Simulation summary

Calculations on a-Ge-Se-Ga (35 at.% Se and 27 at.% Ga, balance Ge) with r2SCAN+rVV10 (remark: a learned potential made the glass) yield a density of 4.997 g/cm³, a Young's modulus of 59.463 GPa, a mean coordination of 3.560, a mean bond length of 2.473 Å and a formation energy of -0.235 eV/atom.